First-principles data

Calculations on orthorhombic Ti2PtN (space group Cmcm, orthorhombic) with DFT-PBEsol yield a total spin moment of 0.00 μB per formula unit.

With DFT-r2SCAN, we obtain for trigonal Fe4Rh2O9 (space group P-3c1, trigonal) a net magnetic moment of 0.00 μB per formula unit.

Calculations on monoclinic Al2V2O7 (space group C2/c, monoclinic) with DFT-HSE06 yield a magnetic moment per formula unit of 2.00 μB.

Calculations on hexagonal Mn3Zn9B5 (space group P-62m, hexagonal) with DFT-PBE (remark: another spin order may be lower) yield a total magnetic moment of 5.9 μB/formula unit.

Calculations on LaPtAsO6 (space group P312) with DFT-r2SCAN yield a magnetic moment of 0.00 μB per formula unit.

Calculations on monoclinic TlTaOI4 (space group C2, monoclinic) with r²SCAN+rVV10 yield a total magnetization per formula unit of 0.00 μB.

Calculations on orthorhombic MnFePt6Ni (space group Fmm2, orthorhombic) with DFT-PBEsol (remark: another spin order may be lower) yield a total spin moment of 8.78 μB per formula unit.

With DFT-PBEsol, we obtain for rhombohedral CoRhCl6 (space group R-3, rhombohedral) (remark: doubtful: the run may have ended in a false, metastable or unconverged electronic or spin state; another spin order may be lower) a magnetic moment of 3.61 μB per formula unit.